r2SCAN+rVV10 predicts that Fdd2 PtF4(010) on Fm-3m BaSe(100) has a work of separation (WoS) of 1.67 J m⁻², a minimum atom–atom distance between film and substrate of 2.48 Å and an interface dipole potential step ΔV of 5.40 eV. HSE06 with spin–orbit coupling gives Ba$_{5}$Sb$_{2}$O$_{2}$ (space group P4/mmm, tetragonal) an undoped electrical conductivity over relaxation time at 600 K of 0.0031 ×10¹⁸ per Ω m s and an undoped electrical conductivity over relaxation time at 900 K of 0.053 ×10¹⁸ per Ω m s. DFT (r2SCAN) gives AuFr (space group Pm$\bar{3}$m, cubic) a mean atomic volume of 41.0 A^3/atom. r2SCAN+rVV10 predicts that PrCsS$_{2}$ (space group R$\bar{3}$m, rhombohedral) has a root-mean-square displacement of Cs along one axis at 0 K of 0.047 Å, a root-mean-square displacement of Pr along one axis at 0 K of 0.037 Å and a root-mean-square displacement of S along one axis at 0 K of 0.054 Å. r2SCAN+rVV10 predicts that CdGeAs$_{2}$(110) [I$\bar{4}$2d] on RbSmSe$_{2}$(10$\bar{1}$1) [R$\bar{3}$m] has a work of separation (WoS) of 0.33 J m⁻², a minimum atom–atom distance between film and substrate of 2.44 Å and an interface dipole potential step ΔV of 1.38 eV. DFT (r2SCAN) gives MnNi6Pt12 (space group R-3) a DOS at the Fermi level (SOC included) of 1.05 per eV per atom and a cohesive energy E$_{c}$ including the spin-orbit interaction of 5.01 eV/atom. hybrid DFT (HSE06) gives Na$_{2}$RbAsO$_{4}$ (space group I$\bar{4}$2m, tetragonal) a calculated minimum direct energy gap of 5.55 eV and a calculated band gap including spin-orbit coupling of 5.46 eV. hybrid DFT (HSE06) gives TlRb$_{3}$Cl$_{6}$ (space group P2$_{1}$/c, monoclinic) a calculated bandgap energy of 3.57 eV. r2SCAN+rVV10 with HSE06 band edges gives the Bi$_{4}$Si$_{3}$O$_{12}$(100) [I$\bar{4}$3d]/BiVO$_{4}$(010) [C2/c] heterojunction a VBM of Bi$_{4}$Si$_{3}$O$_{12}$ relative to BiVO$_{4}$ of -0.190 eV and a CBM of Bi$_{4}$Si$_{3}$O$_{12}$ relative to BiVO$_{4}$ of 1.51 eV. revPBE predicts that ScOs2 (space group P63/mmc) has a total magnetic moment per atom of 0.00 μB/atom. r2SCAN+U predicts that CrCoF$_{6}$ (space group P$\bar{1}$, triclinic) (remark: without LO-TO splitting) has a highest optical phonon frequency at Γ of 591 cm^-1. r2SCAN+rVV10 predicts that Th$_{2}$NBr$_{3}$ (space group C2/m, monoclinic) has a distance to the convex hull of 62 meV/atom, an E$_{coh}$ per atom of 5.56 eV/atom, a mass per unit volume of 7.28 g/cc and a formation energy with SOC of -1.895 eV/atom. DFT (r2SCAN) gives Y$_{8}$As$_{3}$S$_{4}$ (space group C2/m, monoclinic) a Bader partial charge averaged over Y sites of 1.61 e, a Bader partial charge averaged over As sites of -2.04 e and a Bader partial charge averaged over S sites of -1.69 e. DFT (r2SCAN) gives PtIrMoW (space group Pmmm, orthorhombic) a first-neighbor distance r(Ir–Pt) of 2.73 Å and a first-neighbor distance r(W–Mo) of 2.73 Å. DFT (r2SCAN) predicts that La$_{2}$MgSiO$_{6}$ (space group R$\bar{3}$, rhombohedral) has an ε(0) of 24.6. HSE06+BSE gives CrVO4-type VInO$_{4}$ (at 15 gigapascals) a binding energy of the lowest Q = 0 exciton of 1.051 eV, a lowest dipole-allowed exciton energy of 3.082 eV and a BSE refractive index at 589 nm of 2.311.